Simulation summary

Formula, Space group, Functional, Remark, Result
intermetallic Pt3Rh3Al2, Pmmm, hybrid DFT (HSE06), -, cell volume V 112.3 Å³; number of atoms in the cell 8
Rb4Br3I, Cmmm, AM05, -, cell volume V (16 atoms) 718.4 Å³; volume per atom 44.90 Å³
thallium aluminum selenide TlAlSe3, Cc, HSEsol, -, cell volume V 553.8 Å³; number of atoms in the cell 20; volume per atom 27.69 Å³
Al2PAs, P3m1, SevenNet-0+D3(BJ) (machine-learned potential), -, cell volume V 86.04 Å³; number of formula units Z 1
NiCoAl, F-43m, DFT (PBE), -, cell volume V (12 atoms) 165.4 Å³
NaVOCl4, C2, rVV10, -, cell volume V (Z = 2) 295.5 Å³; volume per atom 21.11 Å³
CaHF, F-43m, hybrid DFT (HSE06), -, cell volume V 162.3 Å³; number of formula units Z 4
W2S3Se, Cm, rev-vdW-DF2, -, cell volume V 224.1 Å³; number of formula units Z 2
lanthanum yttrium copper oxide La15YCu16O48, Cm, r²SCAN+U, -, cell volume V (Z = 2) 1845 Å³
Cu4BN2Cl, P4/mmm, optB88-vdW, -, cell volume V (8 atoms) 101.9 Å³; volume per atom 12.74 Å³
HfZrCr4, F-43m, DFT (PBEsol), -, cell volume V 347.3 Å³; number of formula units Z 4; volume per atom 14.47 Å³
hafnium zinc tin carbide Hf4ZnSnC2, P-6m2, DFT (r2SCAN), -, cell volume V (8 atoms) 134.6 Å³; volume per atom 16.82 Å³
infinite-layer LaNiO2, -, HSEsol, doubtful, cell volume V (Z = 1) 51.05 Å³
Mg2I3Cl, C2/m, r²SCAN+rVV10, -, cell volume V 785.0 Å³; number of formula units Z 4; volume per atom 32.71 Å³
praseodymium nickel germanide PrNiGe3, Cmmm, DFT (r2SCAN), -, cell volume V (Z = 4) 378.6 Å³
intermetallic Ag7Bi3, C2/m, DFT (PBEsol), -, cell volume V 408.5 Å³; number of formula units Z 2
Ni, I4/mmm, WC, -, cell volume V 20.85 Å³; number of atoms in the cell 2
rhombohedral BaTiO3, R3m, rigid-ion Morse (force field), doubtful, "cell volume V (hexagonal axes, Z = 3) 192.4 Å³; volume per atom 12.82 Å³"
Pb2CdSnTe4, Cccm, PET-OMat-S (machine-learned potential), -, cell volume V (32 atoms) 1060 Å³
barium plutonium oxide BaPuO3, Pm-3m, DFT (r2SCAN), -, cell volume V (5 atoms) 84.56 Å³
BiBO3, P21/c, DFT (r2SCAN), -, cell volume V 262.6 Å³; number of atoms in the cell 20
intermetallic ScAl, Cmcm, DFT (PBE), -, cell volume V 161.9 Å³; number of atoms in the cell 8
Al3In3P4As2, P3m1, DFT (PBEsol), -, cell volume V (Z = 1) 284.1 Å³
NaSi2N3, Cmc21, r²SCAN+rVV10, -, cell volume V (Z = 4) 251.8 Å³
zirconium sulfide ZrS2, C2/m, r²SCAN+D3(BJ), -, cell volume V 276.0 Å³; number of formula units Z 4; volume per atom 23.00 Å³
Li2CSe3, P63/mcm, DFT (PBEsol), -, cell volume V 216.8 Å³; number of atoms in the cell 12
AsP7S12, P1, r²SCAN+D3(BJ), -, cell volume V (Z = 1) 453.8 Å³
Rb4F2BrCl, P4/m, DFT (r2SCAN), -, cell volume V (8 atoms) 230.7 Å³
AlGeP, P3m1, rSCAN, -, cell volume V 127.9 Å³; number of atoms in the cell 6
SrNi3, R-3m, DFT (r2SCAN), -, cell volume V (hexagonal axes) 554.0 Å³; number of formula units Z 9
Li2TeO3, P321, DFT (r2SCAN), -, cell volume V (Z = 2) 154.5 Å³
tungsten oxide WO3, P21/m, r²SCAN+rVV10, -, cell volume V 97.96 Å³; number of atoms in the cell 8